Computed values

| Formula | Symmetry | Functional | dE_g/dP [meV/GPa] | Computed ∂Eg/∂(ln V) [eV] | Computed aV (lowest direct gap) [eV] | Bulk modulus (K) [GPa] |
|---|---|---|---|---|---|---|
| Ca₂AuBi | Fm-3m, No. 225 | r²SCAN+rVV10 | 5.2 | -0.25 | -0.25 | 48.5 |